Computed values

r2SCAN meta-GGA gives Hf2ZnAl2 (C2/m) a bare plasma frequency ω_pl of 3.06 eV, a v_F,rms of 3.53 ×10⁵ m/s, a resistivity–mean free path product (ρλ) of 19.9 ×10⁻¹⁶ Ω m², a lowest plasma frequency ω_p of 2.46 eV, a plasma frequency along the direction where it is highest of 3.71 eV and a ρλ product along the best axis of 13.7 ×10⁻¹⁶ Ω m².
r2SCAN meta-GGA gives V5Cr4Ni (P4/mmm) a principal component of the electric field gradient at the nickel site of -1.53 ×10²¹ V/m², a η_Q(Ni) of 0.00, an unsigned quadrupole coupling constant (QCC) of Ni of 6.01 MHz and a Ni NQR frequency ν_NQR (highest line) of 3.00 MHz.
r2SCAN meta-GGA gives CaMgSn (P2_1/m) a Bader partial charge averaged over Ca sites of 1.36 e, a Bader partial charge averaged over Mg sites of 1.42 e and a Bader partial charge averaged over Sn sites of -2.78 e.
PET-OMat-S (machine-learned potential) gives Mg4LaCePtCu (Amm2) a K_0 of 53 GPa.
Boltzmann equation in PBEsol predicts that ordered AgGa0.5Al0.5S2 (I-4) (temperature: 300) has an average phonon thermal conductivity at 300 K from Boltzmann transport with the PBEsol functional of 1.05 W/mK, a lowest directional κ_L at 300 K from the PBEsol phonon Boltzmann transport equation of 0.88 W/mK, a ratio of highest to lowest directional lattice thermal conductivity at 300 K from the Boltzmann transport equation with PBEsol of 1.28, a mean frequency-normalised phonon broadening at 300 K from Boltzmann transport with the PBEsol functional of 3.65 % and an interband tunnelling share of κ_lat at 300 K (Boltzmann equation, PBEsol functional) of 10.77 %.
G0W0 from r²SCAN gives TaBeB (I4_1md) (remark: a lower bound) a quasihole lifetime at 2 eV from one-shot GW of 32.9 fs and an inelastic mean free path (IMFP) of 2 eV holes from G₀W₀ of 15.3 nm.
r2SCAN meta-GGA gives Sr2Pd6Bi (C2/m) an elastic stiffness constant C46 of -8.4 GPa.
r²SCAN+rVV10 gives Ag(NO3)2 (C2/c) a magnetic moment per atom of 0.0 μB/atom.
r2SCAN meta-GGA gives a self-trapped hole in RuAsP (Pmn21) (remark: no self-trapped carrier was found) an E_ST of 0.00 eV.
r2SCAN meta-GGA gives Ni6RuCu (P4/mmm) a shear modulus of elasticity of 91.7 GPa, a modulus of elasticity of 240 GPa, a Poisson ratio (ν) of 0.31, a calculated density of 9.62 g/cm^3, a bulk modulus (K) of 212 GPa and a universal anisotropy of 1.1.
r²SCAN+rVV10 predicts that K6MnTe4 (P63mc) has a K_0 of 17 GPa.
r2SCAN meta-GGA predicts that Hf4RuCu (P4/mmm) has an occupation n_5d per Hf atom of 3.1, an occupied Hf 5d band centre relative to E_F of -1.74 eV, an occupation n_4d per Ru atom of 7.4, an occupied Ru 4d band centre relative to E_F of -2.57 eV, an occupation n_3d per Cu atom of 9.7 and an occupied Cu 3d band centre relative to E_F of -3.34 eV.
r2SCAN meta-GGA predicts that Ti3Zn (Pm-3n) has an ε′(633 nm) of -9.0 and an imaginary permittivity ε″ at 633 nm of 25.
r2SCAN meta-GGA predicts that Nb3Si (I-4) (at 300 K) (remark: metallic, and in good metals electrons carry most of the heat; the lattice part leaves out scattering by electrons, so may be too high) has a lattice contribution to the thermal conductivity along a within one grain of size 100 nm of 3.3 W/mK, a κ_L along b in a single 100 nm grain of 3.3 W/mK and a c-axis κ_ph within one 100 nm crystallite of 5.1 W/mK.
r2SCAN meta-GGA predicts that Eu2MgVO6 (C2/m) has a N_5d(E_F) of Eu in states/(eV·Eu atom) of 0.042, a N_4f(E_F) of Eu in states/(eV·Eu atom) of 4.29, a N_3d(E_F) of V in states/(eV·V atom) of 0.29 and a N_2p(E_F) of O in states/(eV·O atom) of 0.065.
r2SCAN meta-GGA gives Zr4CoNi (I422) a magnetic moment per atom of 0.0 μB/atom.
r²SCAN+rVV10 predicts that C11H17CoNO7S2 (C2/c) has a principal component of the electric field gradient at the nitrogen site of -7.49 ×10²¹ V/m², a η_Q(N) of 0.28, an unsigned quadrupole coupling constant (QCC) of N of 3.70 MHz, a N NQR frequency ν_NQR (highest line) of 3.03 MHz, a principal component of the electric field gradient at the cobalt site of -15.3 ×10²¹ V/m² and a η_Q(Co) of 0.41.
r2SCAN meta-GGA gives EuHg (Pm-3m) a shortest Eu–Hg distance of 3.34 angstrom.
r²SCAN+rVV10 gives Hg3Te2Se (Imm2) an occupation n_5d per Hg atom of 10, an occupied Hg 5d band centre relative to E_F of -7.02 eV, an occupation n_5s per Te atom of 1.9, an occupied Te 5s band centre relative to E_F of -11.35 eV, an occupation n_5p per Te atom of 4.8 and an occupied Te 5p band centre relative to E_F of -2.46 eV.
r²SCAN+rVV10 predicts that C10H12N2O5 (P21) has a mean Bader basin volume V_Bader of C of 7.4 Å3, a mean Bader basin volume V_Bader of H of 5.5 Å3, a mean Bader basin volume V_Bader of O of 15.3 Å3 and a mean Bader basin volume V_Bader of N of 13.6 Å3.
r2SCAN meta-GGA gives TiAlSi (Cmcm) a R(450 nm) of 51 %, a R(550 nm) of 51 %, a R(633 nm) of 50 % and a R(650 nm) of 50 %.
r²SCAN+U gives FePtInO5 (P2_1) a maximum atomic magnetic moment μ_max of 3.87 μ_B, a μ_0M of 0.00 T and a magnetic energy difference ΔE = E_other − E_FM (lowest-energy other order) of -160 meV per magnetic atom.
HSE06+D3 gives gamma-nitrogen (N) (at p = 2 GPa) a wavenumber of the lowest-lying optical phonon at the Brillouin zone centre (negative if imaginary) of 64.91 cm^-1.
r2SCAN meta-GGA gives WNi2Si3 (Pmc2_1) a K_0 of 200 GPa.
r2SCAN meta-GGA predicts that Ag3Bi2SnSe6 (C2/m) has a N_4d(E_F) of Ag in states/(eV·Ag atom) of 0.063, a N_6s(E_F) of Bi in states/(eV·Bi atom) of 0.024, a N_6p(E_F) of Bi in states/(eV·Bi atom) of 0.050, a N_5s(E_F) of Sn in states/(eV·Sn atom) of 0.40, a N_5p(E_F) of Sn in states/(eV·Sn atom) of 0.035 and a N_4p(E_F) of Se in states/(eV·Se atom) of 0.23.
r2SCAN meta-GGA gives the Ca2B6O11(010) surface (P2_1/c) (O-terminated, with Ca, O and BO beneath) a surface relaxation Δz of the outer O atoms (relative to the slab center, outward positive) of 0.10 angstrom.
r²SCAN+U+rVV10 gives CsMnBr3 (P6_3/mmc) a calculated band-gap energy of 4.0 eV.
r2SCAN meta-GGA gives SrAu2P4 (Fddd) an energy offset between the first and second valence bands of 1.25 eV.
r2SCAN meta-GGA predicts that Hf3FeCo2Pt6 (C2/m) has a calculated density of 17.10 g/cm^3, a nearest-neighbor distance averaged over all atoms of 2.758 angstrom, a cell parameter a of 9.631 angstrom, a unit-cell parameter b of 5.563 angstrom, a lattice parameter c of 6.814 angstrom and a conventional unit cell angle β of 90.08 °.
HSE06 hybrid DFT predicts that Cu2MgSnTe4 (I-42m) has a calculated band-gap energy of 1.0 eV.
r2SCAN meta-GGA predicts that Ag5BiF8 (I-4) (remark: signs depend on the cell's orientation) has a SHG coefficient d31 of -1.13 pm/V and a SHG coefficient d14 of 0.20 pm/V.
r2SCAN meta-GGA predicts that La4Ag3Ga (P4/mmm) has a mean Bader basin volume V_Bader of La of 25.0 Å3, a mean Bader basin volume V_Bader of Ag of 30.3 Å3 and a mean Bader basin volume V_Bader of Ga of 29.4 Å3.